{"formula": "NiZrN2", "sg": "R-3m", "xc": "DFT-r2SCAN", "volume of the unit cell (hexagonal axes, 12 atoms) [Å³]": 165.5}
{"formula": "Ca3MgSe4", "sg": "Pm-3m", "xc": "r2SCAN+rVV10", "conventional cell volume [Å³]": 196.6, "number of atoms in the cell": 8}
{"formula": "Hf2N2Te", "sg": "Immm", "xc": "HSEsol", "unit cell volume [Å³]": 561.9, "number of formula units Z": 6}
{"formula": "Rb8Sb2O9", "sg": "P-1", "xc": "DFT-r2SCAN", "unit-cell volume [Å³]": 446.3, "number of atoms in the cell": 19}
{"formula": "TaNF", "sg": "P3m1", "xc": "PBE+D3(BJ)", "remark": "doubtful", "cell volume V (3 atoms) [Å³]": 40.25}
{"formula": "BaSnTeO6", "sg": "P312", "xc": "HSE06+D3", "unit cell volume [Å³]": 139.0, "number of formula units Z": 1, "volume per atom [Å³]": 15.44}
{"formula": "PtRuGeSi", "sg": "Pmc21", "xc": "DFT-PBEsol", "volume of the conventional unit cell (Z = 2) [Å³]": 116.7}
{"formula": "Ni5PtRh2", "sg": "I4/mmm", "xc": "DFT-r2SCAN", "volume of the conventional unit cell [Å³]": 195.8, "number of formula units Z": 2, "volume per atom [Å³]": 12.24}
{"formula": "Sr2ZnPAs", "sg": "P21/m", "xc": "MACE-MPA-0 (machine-learned potential)", "cell volume (10 atoms) [Å³]": 283.6, "volume per atom [Å³]": 28.36}
{"formula": "NaLi2Ba3SbBi2", "sg": "Amm2", "xc": "DFT-PBEsol", "unit cell volume (18 atoms) [Å³]": 594.2}
{"formula": "Al2B4N3As3", "sg": "Amm2", "xc": "rVV10", "volume of the conventional unit cell (24 atoms) [Å³]": 365.7, "volume per atom [Å³]": 15.24}
{"formula": "Ti4AgAl3", "sg": "Pmmm", "xc": "DFT-PBEsol", "volume of the conventional unit cell (8 atoms) [Å³]": 127.3}
{"formula": "CuGaSiTe4", "sg": "I-4", "xc": "DFT-r2SCAN", "unit-cell volume (14 atoms) [Å³]": 413.8}
{"formula": "Ti2TaMoC3", "sg": "P1", "xc": "DFT-r2SCAN", "cell volume V (7 atoms) [Å³]": 82.37}
{"formula": "SrLaCrO4", "sg": "P212121", "xc": "PBE+U", "unit cell volume [Å³]": 408.8, "number of atoms in the cell": 28}
{"formula": "Ti2CoAl5", "sg": "P4/mmm", "xc": "DFT-r2SCAN", "remark": "doubtful", "unit cell volume (8 atoms) [Å³]": 117.8}
{"formula": "GaAlP2", "sg": "P-4m2", "xc": "TPSS", "unit cell volume [Å³]": 82.63, "number of atoms in the cell": 4}
{"formula": "NaBa2IO6", "sg": "Fm-3m", "xc": "DFT-r2SCAN", "conventional cell volume [Å³]": 580.8, "number of formula units Z": 4}
{"formula": "Ca2TiGeO6", "sg": "P4/mmm", "xc": "DFT-PBEsol", "conventional cell volume [Å³]": 109.3, "number of formula units Z": 1, "volume per atom [Å³]": 10.93}
{"formula": "BaMnTeO6", "sg": "P-31c", "xc": "DFT-r2SCAN", "cell volume V [Å³]": 263.3, "number of formula units Z": 2, "volume per atom [Å³]": 14.63}
{"formula": "PdPtB", "sg": "P2/m", "xc": "DFT-r2SCAN", "unit cell volume [Å³]": 77.41, "number of atoms in the cell": 6}
{"formula": "Sb2S", "sg": "P4/nmm", "xc": "optB88-vdW", "unit-cell volume [Å³]": 159.4, "number of atoms in the cell": 6, "volume per atom [Å³]": 26.57}
{"formula": "WMoSe4", "sg": "C2/m", "xc": "PBE+D3(BJ)", "volume of the conventional unit cell (24 atoms) [Å³]": 475.4}
{"formula": "RbKPdBr2Cl2", "sg": "P2/m", "xc": "AM05", "conventional cell volume (Z = 1) [Å³]": 233.8, "volume per atom [Å³]": 33.40}
{"formula": "ScHfTi2N4", "sg": "P63/mmc", "xc": "DFT-r2SCAN", "volume of the unit cell (16 atoms) [Å³]": 166.7}
{"formula": "CrTiO4", "sg": "I41md", "xc": "DFT-r2SCAN", "unit cell volume [Å³]": 237.8, "number of atoms in the cell": 24, "volume per atom [Å³]": 9.910}
{"formula": "Pb2TiNbO6", "sg": "P4/mmm", "xc": "DFT-PBEsol", "cell volume (Z = 1) [Å³]": 126.4, "volume per atom [Å³]": 12.64}
{"formula": "Au2CdSiTe4", "sg": "I-42m", "xc": "DFT-r2SCAN", "cell volume V [Å³]": 494.4, "number of atoms in the cell": 16}
{"formula": "LaYPt4Sn4", "sg": "P4mm", "xc": "PET-MAD-S 1.6 (machine-learned potential)", "unit cell volume [Å³]": 222.0, "number of formula units Z": 1}
{"formula": "In5As3Sb2", "sg": "Cm", "xc": "MACE-MPA-0 (machine-learned potential)", "conventional cell volume [Å³]": 644.1, "number of atoms in the cell": 20, "volume per atom [Å³]": 32.21}
{"formula": "InAl4BN6", "sg": "P3m1", "xc": "SevenNet-0 (machine-learned potential)", "conventional cell volume (12 atoms) [Å³]": 129.3}
{"formula": "YIr2B2C", "sg": "I4/mmm", "xc": "DFT-r2SCAN", "cell volume (Z = 2) [Å³]": 150.0}